{"formula": "Sc8Si5C", "sg": "I-4", "xc": "r2SCAN+D3(BJ)", "unit-cell volume [Å³]": 512.1, "number of formula units Z": 2}
{"formula": "Ti2Ni", "sg": "I4/mmm", "xc": "r2SCAN+rVV10", "unit-cell volume (Z = 2) [Å³]": 85.91, "volume per atom [Å³]": 14.32}
{"formula": "Ni2SiO4", "sg": "Fd-3m", "xc": "r2SCAN+U, at 300 K with vibrations", "unit-cell volume (Z = 8) [Å³]": 528.6}
{"formula": "La4NiTi2N7", "sg": "Immm", "xc": "r2SCAN", "unit-cell volume [Å³]": 410.8, "number of atoms in the cell": 28, "volume per atom [Å³]": 14.67}
{"formula": "C12H24MnN10O8", "sg": "P-1", "xc": "r2SCAN+rVV10", "unit-cell volume [Å³]": 502.2, "number of formula units Z": 1}
{"formula": "PdAu2Zn2", "sg": "R-3m", "xc": "PBEsol+SOC", "unit-cell volume (hexagonal axes) [Å³]": 225.6, "number of atoms in the cell": 15, "volume per atom [Å³]": 15.04}
{"formula": "YPdSn", "sg": "P6_3mc", "xc": "r2SCAN", "unit-cell volume (6 atoms) [Å³]": 134.1}
{"formula": "CdAg", "sg": "P4/nmm", "xc": "rev-vdW-DF2", "unit-cell volume (4 atoms) [Å³]": 76.36}
{"formula": "LaScO4", "sg": "Cm", "xc": "LC-ωPBE+SOC", "unit-cell volume (Z = 2) [Å³]": 154.7}
{"formula": "tin(IV) oxide", "sg": "Pbca", "xc": "MACE-MPA-0 (machine-learned potential)", "unit-cell volume [Å³]": 313.9, "number of formula units Z": 8}
{"formula": "In3AlBi4", "sg": "R3m", "xc": "rMS-RPBEl", "unit-cell volume (hexagonal axes) [Å³]": 901.6, "number of atoms in the cell": 24}
{"formula": "Ca2AuSb", "sg": "I4/mmm", "xc": "HSE06", "unit-cell volume [Å³]": 212.7, "number of formula units Z": 2}
{"formula": "FeIrNi2", "sg": "Pmm2", "xc": "PBE", "unit-cell volume (8 atoms) [Å³]": 97.03}
{"formula": "TaAl5", "sg": "P6322", "xc": "rev-vdW-DF2", "unit-cell volume [Å³]": 194.4, "number of formula units Z": 2}
{"formula": "InGaSn2", "sg": "P4/mmm", "xc": "r2SCAN+D3(BJ)", "remark": "doubtful: it relaxed to a cell whose proportions differ from the given one's by over 8%", "unit-cell volume [Å³]": 96.89, "number of formula units Z": 1}
{"formula": "SrCa2PbSe4", "sg": "P4/mmm", "xc": "r2SCAN", "unit-cell volume (8 atoms) [Å³]": 226.7, "volume per atom [Å³]": 28.34}